First-principles data

Y2FeGa6 (Fm-3m) by r²SCAN → formation energy -0.5 eV per atom
B2 Ba2 Ca1 S4 Se2 (P1̄, triclinic) by r²SCAN-L (remark: doubtful: it includes the strain energy of another functional's geometry) → formation energy -1.5 eV per atom
Mg2Pb2S3Se (R3m) by r²SCAN+rVV10 → formation energy -1.0 eV per atom
Ag1 Ba2 Ge4 In3 (P4̄m2, tetragonal) by r²SCAN → formation energy -0.4 eV per atom
Ni1 Pt2 Sc4 (I4/mmm, tetragonal) by r²SCAN → formation energy -0.9 eV per atom
V5 W7 (C2/m, monoclinic) by r²SCAN → formation energy -0.1 eV per atom
As1 Se1 Y2 (R3̄m, rhombohedral) by r²SCAN → formation energy -2.0 eV per atom
Ni1 O6 Pt1 Ta1 (P4₂nm, tetragonal) by r²SCAN+U → formation energy -1.7 eV per atom
Al8 Se1 Te3 (Amm2, orthorhombic) by mBEEF (remark: doubtful: it includes the strain energy of another functional's geometry) → formation energy 0.0 eV per atom
Ir1 P1 Ti1 (F4̄3m, cubic) by PBEsol → formation energy -1.0 eV per atom
Mo1 Nb1 W4 (C2/m, monoclinic) by PET-OMAD-S (machine-learned potential) → formation energy 0.0 eV per atom
Ta4SnC2As (P-6m2) by MACE-MPA-0 (machine-learned potential) → formation energy -0.5 eV per atom
Fe3InN (Pm-3m) by r²SCAN → formation energy 0.0 eV per atom
Ga2 S1 Se2 (Cm, monoclinic) by LAK (remark: doubtful: it includes the strain energy of another functional's geometry) → formation energy -0.8 eV per atom
Ba3 N3 Ru1 (P6₃/m, hexagonal) by r²SCAN → formation energy -0.7 eV per atom
Al2 Cu2 Hf1 Pd2 Zr1 (P4̄m2, tetragonal) by r²SCAN → formation energy -0.6 eV per atom
Ag1 Al1 Ga3 (Pmma, orthorhombic) by r²SCAN → formation energy 0.1 eV per atom
Co3 Fe4 Ni2 Pt1 (Amm2, orthorhombic) by MACE-MPA-0 (machine-learned potential) → formation energy 0.0 eV per atom
MgCd3B8 (P6/mmm) by PBEsol → formation energy 0.3 eV per atom
schafarzikite-type NiSb₂O₄ by r²SCAN+U → formation energy -1.4 eV per atom
Bi1 La3 S3 (C2/m, monoclinic) by SevenNet-l3i5+D3(BJ) (machine-learned potential) → formation energy -1.9 eV per atom
Ge3 S4 Se4 Si1 (P1, triclinic) by LDA → formation energy -0.4 eV per atom
Al1 Ga1 In1 Sb3 (Pmm2, orthorhombic) by PET-OMat-S (machine-learned potential) → formation energy -0.1 eV per atom
Ge1 Rh2 Zr2 (C2/c, monoclinic) by r²SCAN → formation energy -0.9 eV per atom
Hf1 N2 Zr1 (P4/mmm, tetragonal) by PBEsol → formation energy -1.9 eV per atom
Cu1 K3 O3 (P1̄, triclinic) by r²SCAN → formation energy -1.2 eV per atom
Br4 Cl3 F1 Tl8 (C2/m, monoclinic) by r²SCAN+rVV10 → formation energy -1.1 eV per atom
Ca1 Ge1 In1 Pt2 (P4/nmm, tetragonal) by r²SCAN → formation energy -0.8 eV per atom
Al4 Pd1 Y2 Zn1 (Amm2, orthorhombic) by OFR2 (remark: doubtful: it includes the strain energy of another functional's geometry) → formation energy -0.6 eV per atom
Mn1 Nb1 Ta1 (Imma, orthorhombic) by r²SCAN (remark: doubtful) → formation energy 0.1 eV per atom
MgAgZn4Al6 (C2/m) by HSE06 → formation energy 0.0 eV per atom
P3 Tl1 Zn4 (R3̄m, rhombohedral) by r²SCAN → formation energy -0.2 eV per atom